Calculated properties

crystal; symmetry; theory; ε′(633 nm); imaginary part of the dielectric constant at a wavelength of 633 nm
SrAl2Ge2; Pnma; r²SCAN; 29; 17
MgMo₄Rh₅; P4/mmm; r²SCAN; -4.6; 42